{"compound": "RuAuTe4", "space_group": "P2/m, no. 10", "method": "r2SCAN+rVV10", "ε2 at 0.5 eV excluding the intraband (Drude) term": 35, "ε2 at 0.75 eV excluding the intraband (Drude) term": 23, "ε2 at 1 eV excluding the intraband (Drude) term": 24, "ε2 at 1.25 eV excluding the intraband (Drude) term": 25, "ε2 at 1.5 eV excluding the intraband (Drude) term": 25, "ε2 at 2 eV excluding the intraband (Drude) term": 19}
{"compound": "SnInY4N", "space_group": "Cmcm, no. 63", "method": "DFT-r2SCAN", "ε2 at 0.5 eV excluding the intraband (Drude) term": 17, "ε2 at 0.75 eV excluding the intraband (Drude) term": 27, "ε2 at 1 eV excluding the intraband (Drude) term": 25, "ε2 at 1.25 eV excluding the intraband (Drude) term": 23, "ε2 at 1.5 eV excluding the intraband (Drude) term": 24, "ε2 at 2 eV excluding the intraband (Drude) term": 13}
{"compound": "Ba4In6Bi7", "space_group": "Im-3m", "method": "r2SCAN+rVV10", "ε2 at 3 eV excluding the intraband (Drude) term": 15, "ε2 at 5 eV excluding the intraband (Drude) term": 4.0}
{"compound": "AgFeY2C", "space_group": "P4/mmm, no. 123", "method": "DFT-r2SCAN", "ε2 at 0.5 eV excluding the intraband (Drude) term": 50, "ε2 at 0.75 eV excluding the intraband (Drude) term": 29, "ε2 at 1 eV excluding the intraband (Drude) term": 21, "ε2 at 1.25 eV excluding the intraband (Drude) term": 13, "ε2 at 1.5 eV excluding the intraband (Drude) term": 10, "ε2 at 2 eV excluding the intraband (Drude) term": 15}
{"compound": "Zr6AlSn2", "space_group": "P-62m", "method": "DFT-r2SCAN", "ε2 at 3 eV excluding the intraband (Drude) term": 15, "ε2 at 5 eV excluding the intraband (Drude) term": 7.0}
{"compound": "Pd3Ca2GeSi4", "space_group": "P-4m2, no. 115", "method": "DFT-r2SCAN", "ε2 at 3 eV excluding the intraband (Drude) term": 9.7, "ε2 at 5 eV excluding the intraband (Drude) term": 6.9}
{"compound": "Zn3AuSc2", "space_group": "Fmmm, no. 69", "method": "DFT-r2SCAN", "ε2 at 3 eV excluding the intraband (Drude) term": 8.2, "ε2 at 5 eV excluding the intraband (Drude) term": 11}
{"compound": "Ti4InSn", "space_group": "C2/m", "method": "DFT-r2SCAN", "ε2 at 0.5 eV excluding the intraband (Drude) term": 31, "ε2 at 0.75 eV excluding the intraband (Drude) term": 28, "ε2 at 1 eV excluding the intraband (Drude) term": 30, "ε2 at 1.25 eV excluding the intraband (Drude) term": 30, "ε2 at 1.5 eV excluding the intraband (Drude) term": 25, "ε2 at 2 eV excluding the intraband (Drude) term": 22}
{"compound": "PtNiHf2", "space_group": "Amm2, no. 38", "method": "DFT-r2SCAN", "ε2 at 0.5 eV excluding the intraband (Drude) term": 58, "ε2 at 0.75 eV excluding the intraband (Drude) term": 55, "ε2 at 1 eV excluding the intraband (Drude) term": 43, "ε2 at 1.25 eV excluding the intraband (Drude) term": 34, "ε2 at 1.5 eV excluding the intraband (Drude) term": 27, "ε2 at 2 eV excluding the intraband (Drude) term": 16}
{"compound": "AgPd4Ca2As3", "space_group": "P-4m2, no. 115", "method": "DFT-r2SCAN", "ε2 at 3 eV excluding the intraband (Drude) term": 8.2, "ε2 at 5 eV excluding the intraband (Drude) term": 5.5}
{"compound": "InPt6Nb", "space_group": "P4/mmm, no. 123", "method": "DFT-r2SCAN", "ε2 at 3 eV excluding the intraband (Drude) term": 23, "ε2 at 5 eV excluding the intraband (Drude) term": 7.2}
{"compound": "Pt4Rh4W", "space_group": "I4/mmm, no. 139", "method": "DFT-r2SCAN", "ε2 at 3 eV excluding the intraband (Drude) term": 21, "ε2 at 5 eV excluding the intraband (Drude) term": 5.6}